{"compound": "VPtTe4", "space_group": "P2/m", "method": "DFT (PBE)", "remark": "other calculations of this phase find no net moment", "total spin moment [μB per formula unit]": 1.65}
{"compound": "MgHfF6", "space_group": "P312", "method": "r2SCAN0", "total magnetic moment per formula unit [μB]": 0.00}
{"compound": "Ca5Sn2", "space_group": "Ibam", "method": "r2SCAN meta-GGA", "magnetic moment per formula unit [μB]": 0.00}
{"compound": "Ba3(BO3)As", "space_group": "P6_3/mmc", "method": "r2SCAN meta-GGA", "magnetic moment [μB/formula unit]": 0.00}
{"compound": "Sc4AsS3", "space_group": "I4/mmm", "method": "r2SCAN meta-GGA", "magnetic moment per formula unit [μB]": 0.00}
{"compound": "Ta3Ir", "space_group": "Pm-3n", "method": "DFT (PBEsol)", "magnetic moment [μB/formula unit]": 0.00}
{"compound": "Sc2HfPt3SnSb2", "space_group": "I-4m2", "method": "r2SCAN+rVV10", "magnetic moment [μB per formula unit]": 0.00}
{"compound": "potassium trisulfide", "space_group": "Cmc2_1", "method": "r2SCAN+rVV10", "magnetic moment [μB per formula unit]": 0.00}
{"compound": "Mg(CN)2", "space_group": "P-43m", "method": "DFT (PBE)", "total magnetic moment [μB per formula unit]": 0.00}
{"compound": "Na2AgZrF8", "space_group": "Cmmm", "method": "r2SCAN meta-GGA", "total magnetic moment [μB per formula unit]": 0.00}
{"compound": "NiHf4S8", "space_group": "C2/m", "method": "r2SCAN meta-GGA", "total magnetic moment per formula unit [Bohr magnetons]": 0.00}
{"compound": "WReS3Se", "space_group": "P3m1", "method": "DFT-LDA", "net moment [μB/formula unit]": 0.28}
{"compound": "CaAgAsO4", "space_group": "Cmcm", "method": "r2SCAN meta-GGA", "magnetic moment [μB/formula unit]": 0.00}
{"compound": "Mn2Al2Si", "space_group": "P4/nmm", "method": "r2SCAN meta-GGA", "remark": "the magnetic order is undecided", "total spin moment [μB per formula unit]": 4.97}
{"compound": "Sr2PbZr3O9", "space_group": "Pnma", "method": "r2SCAN meta-GGA", "net magnetic moment [μB per formula unit]": 0.00}
{"compound": "Ba2TcO5", "space_group": "Pnma", "method": "r2SCAN meta-GGA", "magnetic moment [μB/formula unit]": 0.00}
{"compound": "ZnPt(CN)3", "space_group": "P2_1/m", "method": "r2SCAN meta-GGA", "total spin moment [μB per formula unit]": 0.00}
{"compound": "NiPtCuGa", "space_group": "P4/nmm", "method": "r2SCAN meta-GGA", "net moment per formula unit [μB]": 0.00}
{"compound": "bismuth sulfoiodide", "space_group": "I4_1md", "method": "r2SCAN+rVV10", "total spin moment [μB per formula unit]": 0.00}
{"compound": "HfBO", "space_group": "P-3m1", "method": "r2SCAN+rVV10", "total spin moment [μB/formula unit]": 0.00}
{"compound": "Mn2FeSn", "space_group": "Ama2", "method": "DFT (PBE)", "remark": "another spin order may be lower", "net magnetic moment [μB/formula unit]": 5.47}
{"compound": "Be2Si2As3P", "space_group": "C2", "method": "r2SCAN meta-GGA", "total moment μ_tot [μB per formula unit]": 0.00}
{"compound": "Fe2PdSn", "space_group": "Cmcm", "method": "r2SCAN meta-GGA", "total magnetic moment per formula unit [Bohr magnetons]": 5.7}
{"compound": "NbMoAs2S4", "space_group": "P-1", "method": "r2SCAN meta-GGA", "magnetic moment per formula unit [μB]": 0.00}
{"compound": "AlBS3", "space_group": "P-1", "method": "HSEsol", "total magnetic moment per formula unit [Bohr magnetons]": 0.00}
{"compound": "NaSc6N2", "space_group": "P-3m1", "method": "DFT (PBEsol)", "magnetic moment [μB per formula unit]": 0.27}
{"compound": "KBeF3", "space_group": "P212121", "method": "r2SCAN meta-GGA", "net moment [μB/formula unit]": 0.00}
{"compound": "CsTi2W7Si18N36", "space_group": "P-6m2", "method": "r2SCAN meta-GGA", "magnetic moment [μB/formula unit]": 0.93}
{"compound": "TiMoN2", "space_group": "P-6m2", "method": "HSE06 hybrid DFT", "remark": "the magnetic order is undecided", "net magnetic moment [μB per formula unit]": 0.33}
{"compound": "TlBiOF2", "space_group": "Pnma", "method": "r2SCAN+rVV10", "net moment per formula unit [μB]": 0.00}
{"compound": "Y2NiGa", "space_group": "P4/mmm", "method": "r2SCAN meta-GGA", "net magnetic moment [μB/formula unit]": 0.00}
{"compound": "Cr2Mn", "space_group": "Cmcm", "method": "r2SCAN meta-GGA", "total magnetic moment per formula unit [Bohr magnetons]": 0.00}